First-principles data

Q: What does DFT (r2SCAN) give for Ba1 Ni2 Rh1 [R3m]?
A: The average atomic basin volume of barium from Bader analysis is 28.4 Å3, the average atomic basin volume of nickel from Bader analysis is 16.8 Å3 and the average atomic basin volume of rhodium from Bader analysis is 21.8 Å3.

Q: What does DFT (r2SCAN) give for Co8 V1 [I4/mmm]?
A: The real part of the dielectric constant at a wavelength of 633 nm is -8.9 and the imaginary part of the dielectric constant at a wavelength of 633 nm is 26.

Q: What does DFT (r2SCAN) give for B4 Co1 W3 [Pmm2]?
A: The N(E<sub>F</sub>) with SOC is 0.35 per eV per atom and the cohesive energy with SOC is 6.83 eV atom⁻¹.

Task: estimate the AMSET without the carriers' screening of phonons (r²SCAN's bands fitted to HSE06's, with spin-orbit coupling) result for 2H-SnS2 [P-3m1].
Answer: peak thermoelectric power factor (PF) for holes along the most favorable axis calculated with AMSET at 600 K 14.0 μW/(cm K²), AMSET electrical conductivity at 600 K for a hole concentration of 10¹⁹ cm⁻³ 8 S/cm and μ<sub>h</sub> (p = 10¹⁹ cm⁻³, 600 K, AMSET) 5 cm²/Vs

Task: estimate the DFT (r2SCAN) result for Ag11 Sr1 Zn1 [C2/m].
Answer: spectral width of the indefinite-permittivity range 0.00 eV and ⟨ε<sub>2</sub>^inter⟩ (800–2500 nm) 42

Q: What does DFT (r2SCAN) give for a dilute Ta dopant in Al1 C2 Nb3 [P6<sub>3</sub>/mmc]?
A: The dissolution energy of tantalum is -0.59 eV, the tantalum solution energy E<sub>sol</sub> at saturation is -0.05 eV and the lattice volume change per dissolved tantalum atom is -0.3 Å3.

Q: What does DFT (r2SCAN) give for Ge2 In1 Li1 O6 [C2/c]?
A: The electron band mass is 0.36 mₑ.

Q: What does DFT (r2SCAN) give for La3 Rh1 Sn3 [C2/m]?
A: The C11 is 106 GPa, the C12 is 52.8 GPa, the C13 is 36.0 GPa, the C22 is 101 GPa, the C23 is 56.5 GPa and the C33 is 113 GPa.